{"compound": "TaMoMn", "space_group": "#74", "method": "r2SCAN meta-GGA", "remark": "another spin order may be lower", "total spin moment per formula unit [μB]": 1.88}
{"compound": "Co4Ga3Ge", "space_group": "#123", "method": "DFT-LDA", "total spin moment per formula unit [μB]": 1.12}
{"compound": "Mn3AlAs3", "space_group": "#8", "method": "r²SCAN+rVV10", "remark": "the magnetic order is undecided", "total spin moment per formula unit [μB]": 1.56}
{"compound": "Ba3NiO4", "space_group": "#167", "method": "HSE12s", "total spin moment per formula unit [μB]": 2.0}
{"compound": "VHf2S2Se4", "space_group": "#5", "method": "rVV10", "remark": "another spin order may be lower", "total spin moment per formula unit [μB]": 1.06}
{"compound": "MoVTe4", "space_group": "#187", "method": "r²SCAN+rVV10", "total spin moment per formula unit [μB]": 1.00}
{"compound": "Cs3GdI2Cl4", "space_group": "C2/c", "method": "DFT (PBE)", "total spin moment per formula unit [μB]": 7.0}
{"compound": "NaScAs2O7", "space_group": "#5", "method": "r2SCAN meta-GGA", "total spin moment per formula unit [μB]": 0.00}
{"compound": "NaCuZnS2", "space_group": "#156", "method": "r2SCAN meta-GGA", "total spin moment per formula unit [μB]": 0.00}
{"compound": "TiNbS4", "space_group": "#10", "method": "r²SCAN+rVV10", "total spin moment per formula unit [μB]": 0.00}
{"compound": "MgB2C6", "space_group": "#22", "method": "r2SCAN meta-GGA", "total spin moment per formula unit [μB]": 0.00}
{"compound": "Cs5Na6Sc36In27Te74", "space_group": "#146", "method": "r²SCAN+rVV10", "total spin moment per formula unit [μB]": 0.00}